DFT results

vdW-DF-cx predicts that orthorhombic LaSi3Ge2 (Imm2) (remark: doubtful: it includes the strain energy of another functional's geometry) has an energy of mixing ΔE_mix (reference states: LaGe5 and LaSi5, both in space group Immm) of 40.07 meV atom⁻¹.